AuPdSn₂ (P3̄m1, trigonal), (112̄0) face, 6.3 Å film by DFT (LDA) -> vacuum work function 4.5 eV
alpha-ThSi2-type LaSi₂, (100) face, 6.4 Å film by DFT-PBEsol -> vacuum work function 3.6 eV
δ′-NbN (P6₃/mmc, hexagonal), (101̄0) face, 12.8 Å film by DFT (LDA) -> vacuum work function 3.8 eV [experimental value: NbN (phase not stated): work function 3.92 eV]
NbC, (0001) thin film, about 9 Å thick, with Ta for the outermost Nb by WC -> vacuum work function 3.5 eV
BaYbSbH (P4/nmm), (001) surface by r²SCAN+rVV10 -> vacuum work function 1.6 eV
Ir₂AlSi (I4/mmm, tetragonal), (001) face by DFT (r2SCAN) -> vacuum work function 4.1 eV
KThPt₂ (Pmmn, orthorhombic), (001) face by DFT (r2SCAN) -> vacuum work function 1.5 eV
Hf₂GaSb₃ (P4̄m2, tetragonal), (001) face by DFT-PBE -> vacuum work function 4.6 eV